{"formula": "Ba₂ZnBi₂", "sg": "Ibam", "xc": "PET-MAD-S 1.6 (machine-learned potential)", "unit-cell volume (Z = 4) [Å³]": 762.5}
{"formula": "Na₂MgBr₂Cl₂", "sg": "I4/mmm", "xc": "r2SCAN meta-GGA", "volume of the unit cell (Z = 2) [Å³]": 364.6}
{"formula": "La2ZnSn", "sg": "P4/mmm", "xc": "r2SCAN meta-GGA", "cell volume V [Å³]": 115.7, "number of atoms in the cell": 4, "volume per atom [Å³]": 28.92}
{"formula": "Al₃Ga₂P₃As₂", "sg": "R3m", "xc": "DFT (PBEsol)", "volume of the conventional unit cell (hexagonal axes) [Å³]": 639.1, "number of formula units Z": 3}
{"formula": "CuPtAl2", "sg": "Cmmm", "xc": "HSE06 hybrid DFT", "volume of the unit cell (Z = 2) [Å³]": 110.5}
{"formula": "Cd₄HgTe₅", "sg": "Imm2", "xc": "r2SCAN meta-GGA", "volume of the conventional unit cell [Å³]": 706.1, "number of formula units Z": 2}
{"formula": "CrB-type YGe", "sg": "Cmcm", "xc": "DFT (PBEsol)", "unit-cell volume (Z = 4) [Å³]": 176.1}
{"formula": "Al5Zn", "sg": "P-6m2", "xc": "mBEEF", "unit cell volume (Z = 1) [Å³]": 96.06, "volume per atom [Å³]": 16.01}
{"formula": "In₂AsP", "sg": "P4̄m2", "xc": "r2SCAN meta-GGA", "volume of the conventional unit cell [Å³]": 87.21, "number of formula units Z": 1, "volume per atom [Å³]": 21.80}
{"formula": "Ag₅Zn₂In₂", "sg": "P1̄", "xc": "r2SCAN meta-GGA", "cell volume V (Z = 1) [Å³]": 161.2}
{"formula": "NbPt8", "sg": "I4/mmm", "xc": "PET-OMat-S (machine-learned potential)", "volume of the unit cell (18 atoms) [Å³]": 283.2, "volume per atom [Å³]": 15.74}
{"formula": "B3InP4", "sg": "P-4m2", "xc": "GFN1-xTB (tight binding)", "volume of the conventional unit cell [Å³]": 120.2, "number of formula units Z": 1, "volume per atom [Å³]": 15.03}
{"formula": "Sr2PtSeO6", "sg": "I4/m", "xc": "DFT (PBE)", "conventional cell volume (20 atoms) [Å³]": 259.2}
{"formula": "Mg2NbPd3", "sg": "P4/mmm", "xc": "HSE06 hybrid DFT", "unit cell volume [Å³]": 94.45, "number of atoms in the cell": 6, "volume per atom [Å³]": 15.74}
{"formula": "Cd₅STe₄", "sg": "Cm", "xc": "PET-OMat-S+D3(BJ) (machine-learned potential)", "volume of the unit cell [Å³]": 650.6, "number of formula units Z": 2}
{"formula": "bromellite (BeO)", "xc": "DFT (PBEsol)", "unit cell volume [Å³]": 27.40, "number of atoms in the cell": 4}
{"formula": "Sn2Pb3SSe4", "sg": "Cm", "xc": "MACE-MPA-0 (machine-learned potential)", "cell volume [Å³]": 575.2, "number of formula units Z": 2}
{"formula": "TlGa₃Al₃Sb₇", "sg": "R3m", "xc": "PET-OMat-S+D3(BJ) (machine-learned potential)", "unit cell volume (hexagonal axes) [Å³]": 1262, "number of formula units Z": 3}
{"formula": "Sr₂HfNbSe₆", "sg": "P4/mmm", "xc": "optB86b-vdW", "unit cell volume (10 atoms) [Å³]": 269.7}
{"formula": "Pd₆NiGa", "sg": "P4/mmm", "xc": "r2SCAN meta-GGA", "cell volume V (8 atoms) [Å³]": 114.3, "volume per atom [Å³]": 14.29}
{"formula": "ScNi₄H₄", "sg": "I4/m", "xc": "r2SCAN meta-GGA", "unit cell volume (18 atoms) [Å³]": 137.7, "volume per atom [Å³]": 7.650}
{"formula": "MnNbWO₆", "sg": "P4₂nm", "xc": "r2SCAN+U", "unit-cell volume [Å³]": 209.9, "number of formula units Z": 2}
{"formula": "B2 ScZn", "xc": "r2SCAN meta-GGA", "unit cell volume [Å³]": 36.94, "number of atoms in the cell": 2}
{"formula": "Pt₄Au", "sg": "C2/m", "xc": "DFT (PBEsol)", "volume of the conventional unit cell (10 atoms) [Å³]": 154.3}